Q: What does r2SCAN+rVV10 give for YAgTe$_2$ (Amm2, No. 38)?
A: The nearest neighbours (Ag–Te) is 2.86 Å and the nearest neighbours (Y–Te) is 3.08 Å.

Q: What does r2SCAN+SOC give for Na$_5$NpO$_6$ (C2/m, No. 12) (remark: The undoped crystal's own electrons and holes change the coefficient by 10 μV/K or more up to 10¹⁹ per cm³ at 900 K, and the second set's often at heavier doping and lower temperature too. Those values hang on the gap, and on giving electrons and holes the same relaxation time. r2SCAN usually makes a gap too narrow. HSE06 gives these bands a gap of 2.94 eV; The holes are so heavy that they may hop rather than move in bands, which the calculation assumes)?
A: The undoped Seebeck coefficient (best conducting, 600 K) is 1063 μV/K, the undoped Seebeck coefficient (best conducting, 900 K) is 729 μV/K, the undoped Seebeck coefficient (second, 600 K) is 1081 μV/K, the undoped Seebeck coefficient (second, 900 K) is 739 μV/K, the undoped Seebeck coefficient (third, 600 K) is 1099 μV/K and the undoped Seebeck coefficient (third, 900 K) is 782 μV/K.

Task: estimate the r²SCAN result for Sc$_4$C$_2$F (R$\bar{3}$m, No. 166).
Answer: elastic constant (C11) 224 GPa, elastic constant (C12) 67.1 GPa, elastic constant (C13) 34.9 GPa, elastic constant (C33) 160 GPa, elastic constant (C44) 28.3 GPa and elastic constant (C14) 0.7 GPa

Task: estimate the HSE result for Rb$_2$Cu$_3$CrF$_{12}$ (C2/m, No. 12).
Answer: calculated gap of one spin 4.88 eV